r²SCAN predicts that Ba2BiRuO6 (No. 225) has a Ba 5p electron count per atom (filled states) of 5.9, a normalized first moment of the occupied Ba 5p projected density of states about the VBM of -12.18 eV, a Bi 6s electron count per atom (filled states) of 1.7, a normalized first moment of the occupied Bi 6s projected density of states about the VBM of -8.41 eV, a Bi 6p electron count per atom (filled states) of 1.2 and a normalized first moment of the occupied Bi 6p projected density of states about the VBM of -5.13 eV.
r²SCAN gives Nd5Si3C (No. 193) a Nd 5d electron count per atom (filled states) of 2.0, a Si 3p electron count per atom (filled states) of 3.1, an occupied Si 3p band centre relative to E_F of -1.37 eV, a C 2p electron count per atom (filled states) of 3.1 and an occupied C 2p band centre relative to E_F of -1.36 eV.
r²SCAN predicts that CaLa2SnO6 (No. 148) has a La 5d electron count per atom (filled states) of 1.2, a normalized first moment of the occupied La 5d projected density of states about the VBM of -1.98 eV, a La 4f electron count per atom (filled states) of 0.2, a normalized first moment of the occupied La 4f projected density of states about the VBM of -1.26 eV, a Sn 5s electron count per atom (filled states) of 0.6 and a normalized first moment of the occupied Sn 5s projected density of states about the VBM of -5.63 eV.
r²SCAN gives C14 Laves phase YTc2 an Y 4d electron count per atom (filled states) of 2.1, an occupied Y 4d band centre relative to E_F of -2.05 eV, a Tc 4d electron count per atom (filled states) of 6.1 and an occupied Tc 4d band centre relative to E_F of -2.37 eV.
r²SCAN gives Ca2Ir4ZnAs3 (No. 115) an As 4p electron count per atom (filled states) of 3.7 and an occupied As 4p band centre relative to E_F of -5.02 eV.
r2SCAN+rVV10 predicts that C4H10N10O8P2Zn3 (C2/c) has a Zn 3d electron count per atom (filled states) of 9.9, a normalized first moment of the occupied Zn 3d projected density of states about the VBM of -4.93 eV, a C 2p electron count per atom (filled states) of 1.9, a normalized first moment of the occupied C 2p projected density of states about the VBM of -6.89 eV, a P 3p electron count per atom (filled states) of 1.1 and a normalized first moment of the occupied P 3p projected density of states about the VBM of -5.64 eV.
r2SCAN+U predicts that K4SmNp3O12 (No. 2) has a Np 5f electron count per atom (filled states) of 3.6, a normalized first moment of the occupied Np 5f projected density of states about the VBM of -2.07 eV, an O 2p electron count per atom (filled states) of 4.7 and a normalized first moment of the occupied O 2p projected density of states about the VBM of -2.84 eV.
r²SCAN gives BaCu2Ga2 (No. 15) a Ga 4p electron count per atom (filled states) of 2.7 and an occupied Ga 4p band centre relative to E_F of -2.65 eV.